{"formula": "tetragonal Mg3CuGa12", "sg": "P4/mmm", "xc": "r2SCAN meta-GGA", "ratio of absorption cross-section to particle volume for a small sphere suspended in water at wavelengths of 400 to 700 nm [μm²/μm³]": 4.1, "ratio of absorption cross-section to particle volume for a small sphere suspended in water at wavelengths of 700 to 1350 nm [μm²/μm³]": 0.82}
{"formula": "rhombohedral Cd2Zn2S3Se", "sg": "R3m", "xc": "r2SCAN meta-GGA", "formation energy from the elements [eV per atom]": -0.85}